DFT results

K2ZrF6 in No. 15 (at 300 K) was studied in DFT (r2SCAN), where its Λ_median of heat-carrying phonons equals 3.6 nm, its median group velocity of heat-carrying phonons equals 2.4 km s⁻¹ and its median lifetime of heat-carrying phonons equals 1.7 ps.

Ca2Ag7Al12 in P-6 was studied in DFT (r2SCAN), where its mean Bader basin volume V_Bader of Ca equals 14.5 Å³, its mean Bader basin volume V_Bader of Ag equals 29.3 Å³ and its mean Bader basin volume V_Bader of Al equals 12.9 Å³.

Within DFT (r2SCAN), YAuZn4 in P-6m2 is found to have an Im ε_inter at ħω = 0.5 eV of 98, an Im ε_inter at ħω = 0.75 eV of 57, an Im ε_inter at ħω = 1 eV of 23, an Im ε_inter at ħω = 1.25 eV of 20, an Im ε_inter at ħω = 1.5 eV of 15 and an Im ε_inter at ħω = 2 eV of 16.

La2GeMoO8 in No. 82 (+2.4% biaxial strain in the (001) plane, other dimensions held) was studied in DFT (PBEsol), where its static dielectric constant ε_0 equals 18.9.